Calculated properties

Within r2SCAN+rVV10, Cr1 S3 Sn1 (P2_1/m) is found to have a centroid of the occupied S 3p PDOS (E_F = 0) of -3.73 eV.
Within r2SCAN+rVV10, Bi2 In6 Ir1 (Amm2) is found to have a centroid of the occupied Bi 6s PDOS (E_F = 0) of -10.82 eV, a 6p orbital population per Bi atom (occupied states) of 3.2 and a centroid of the occupied Bi 6p PDOS (E_F = 0) of -2.89 eV.
In1 Mn1 Se5 Sr2 (Cmc2_1) was studied in r2SCAN+rVV10, where its centroid of the occupied Se 4p PDOS (E_F = 0) equals -2.29 eV.
Within DFT (r2SCAN), Cu1 In4 Mg1 S8 (R3m) is found to have a centroid of the occupied S 3p PDOS (E_F = 0) of -2.43 eV.
Within r2SCAN+U, KAg2NpBr8 (P-1) is found to have a centroid of the occupied Np 5f PDOS (E_F = 0) of -1.72 eV, a 4p orbital population per Br atom (occupied states) of 5.4 and a centroid of the occupied Br 4p PDOS (E_F = 0) of -2.16 eV.
Within r2SCAN+rVV10, Cl8 K4 Tl3 (C2/m) is found to have a centroid of the occupied Cl 3p PDOS (E_F = 0) of -1.80 eV.
Within r2SCAN+rVV10, K4 Li1 Pa3 Se8 (R-3m) is found to have a centroid of the occupied Se 4p PDOS (E_F = 0) of -3.43 eV.
ZrTeSe (P3m1) was studied in r2SCAN+rVV10, where its centroid of the occupied Se 4p PDOS (E_F = 0) equals -3.43 eV.
Pu1 S4 Sc3 (R-3m) was studied in DFT (r2SCAN), where its centroid of the occupied S 3p PDOS (E_F = 0) equals -5.41 eV.
C2 Cr1 La2 (C2/m) was studied in DFT (r2SCAN), where its centroid of the occupied C 2p PDOS (E_F = 0) equals -2.49 eV.
Within DFT (r2SCAN), P2 S3 Sn1 Y6 (C2/m) is found to have a centroid of the occupied P 3p PDOS (E_F = 0) of -3.32 eV, a 3p orbital population per S atom (occupied states) of 4.7 and a centroid of the occupied S 3p PDOS (E_F = 0) of -5.08 eV.
Within DFT (r2SCAN), CuInTiS3 (Cmcm) is found to have a centroid of the occupied Ti 3d PDOS (E_F = 0) of -3.37 eV, a 3p orbital population per S atom (occupied states) of 4.7 and a centroid of the occupied S 3p PDOS (E_F = 0) of -3.86 eV.
Within r2SCAN+rVV10, Y6Sb2TeSe3 (C2/m) is found to have a centroid of the occupied Te 5s PDOS (E_F = 0) of -12.73 eV, a 5p orbital population per Te atom (occupied states) of 4.6, a centroid of the occupied Te 5p PDOS (E_F = 0) of -4.34 eV, a 4p orbital population per Se atom (occupied states) of 4.6 and a centroid of the occupied Se 4p PDOS (E_F = 0) of -5.22 eV.
Ag3 Bi2 Se6 Sn1 (C2/m) was studied in DFT (r2SCAN), where its centroid of the occupied Sn 5s PDOS (E_F = 0) equals -6.39 eV, its 5p orbital population per Sn atom (occupied states) equals 1.8, its 4p orbital population per Se atom (occupied states) equals 4.6 and its centroid of the occupied Se 4p PDOS (E_F = 0) equals -3.13 eV.
Eu2Ni12P7 (P-6) was studied in DFT (r2SCAN), where its centroid of the occupied P 3p PDOS (E_F = 0) equals -5.17 eV.
Y5CTe5 (C2/m) was studied in r2SCAN+rVV10, where its centroid of the occupied Te 5p PDOS (E_F = 0) equals -3.42 eV.
Within r2SCAN+rVV10, As1 La4 Se3 (I4/mmm) is found to have a centroid of the occupied As 4p PDOS (E_F = 0) of -2.78 eV, a 4p orbital population per Se atom (occupied states) of 4.5 and a centroid of the occupied Se 4p PDOS (E_F = 0) of -4.40 eV.
S1 Te1 Zr1 (R3m) was studied in r2SCAN+rVV10, where its centroid of the occupied S 3p PDOS (E_F = 0) equals -4.01 eV.
EuRu2GeAs (I4mm) was studied in DFT (r2SCAN), where its centroid of the occupied Ge 4s PDOS (E_F = 0) equals -9.19 eV, its 4p orbital population per Ge atom (occupied states) equals 2.6, its centroid of the occupied Ge 4p PDOS (E_F = 0) equals -3.47 eV, its 4s orbital population per As atom (occupied states) equals 1.4, its centroid of the occupied As 4s PDOS (E_F = 0) equals -12.08 eV and its 4p orbital population per As atom (occupied states) equals 3.3.
La4AsPSe2 (P2/m) was studied in r2SCAN+rVV10, where its centroid of the occupied As 4p PDOS (E_F = 0) equals -2.56 eV, its 3p orbital population per P atom (occupied states) equals 3.8, its centroid of the occupied P 3p PDOS (E_F = 0) equals -2.63 eV, its 4p orbital population per Se atom (occupied states) equals 4.5 and its centroid of the occupied Se 4p PDOS (E_F = 0) equals -4.16 eV.
C1 Co1 Mo1 Si2 Y2 (Cm) was studied in DFT (r2SCAN), where its centroid of the occupied Si 3p PDOS (E_F = 0) equals -3.25 eV, its 2p orbital population per C atom (occupied states) equals 3.2 and its centroid of the occupied C 2p PDOS (E_F = 0) equals -3.88 eV.
Li4CrU3S8 (C2/m) was studied in DFT (r2SCAN), where its centroid of the occupied S 3p PDOS (E_F = 0) equals -3.89 eV.
Within r2SCAN+rVV10, Ag3 Si1 Te4 (I-42m) is found to have a centroid of the occupied Te 5p PDOS (E_F = 0) of -2.67 eV.
Nb1 Se2 Te1 (P2/m) was studied in r2SCAN+rVV10, where its centroid of the occupied Se 4p PDOS (E_F = 0) equals -3.51 eV.
As2 La4 P1 Te1 (P2/m) was studied in r2SCAN+rVV10, where its centroid of the occupied As 4p PDOS (E_F = 0) equals -2.35 eV, its 3p orbital population per P atom (occupied states) equals 3.9, its centroid of the occupied P 3p PDOS (E_F = 0) equals -2.32 eV, its 5s orbital population per Te atom (occupied states) equals 1.5, its centroid of the occupied Te 5s PDOS (E_F = 0) equals -11.93 eV and its 5p orbital population per Te atom (occupied states) equals 4.3.
Within r2SCAN+rVV10, Bi6 In12 Sr1 (R-3) is found to have a centroid of the occupied Bi 6p PDOS (E_F = 0) of -2.48 eV.
Within r2SCAN+rVV10, Am1 K1 Se2 (R-3m) is found to have a centroid of the occupied Se 4p PDOS (E_F = 0) of -2.20 eV.
I8 K3 Tl4 (C2/m) was studied in r2SCAN+rVV10, where its centroid of the occupied I 5p PDOS (E_F = 0) equals -1.71 eV.
Na3 Pu2 Se6 V1 (C2/m) was studied in DFT (r2SCAN), where its centroid of the occupied Se 4p PDOS (E_F = 0) equals -2.66 eV.
Within DFT (r2SCAN), As2 In1 Zn2 (P-3m1) is found to have a centroid of the occupied As 4s PDOS (E_F = 0) of -11.05 eV, a 4p orbital population per As atom (occupied states) of 4.3 and a centroid of the occupied As 4p PDOS (E_F = 0) of -3.19 eV.
In1 Te8 Ti4 (R-3m) was studied in r2SCAN+rVV10, where its centroid of the occupied Te 5s PDOS (E_F = 0) equals -11.45 eV, its 5p orbital population per Te atom (occupied states) equals 4.4 and its centroid of the occupied Te 5p PDOS (E_F = 0) equals -3.04 eV.